Simulation summary

Calculations on PdSnSe$_{3}$ [C2/m] with r2SCAN+rVV10 shifted to the HSE06 gap yield an index of refraction for a-polarized light (589 nm) of 3.31, a RI (λ = 589 nm, ⊥ ab plane) of 3.92 and a b-axis refractive index at 589 nm of 4.14.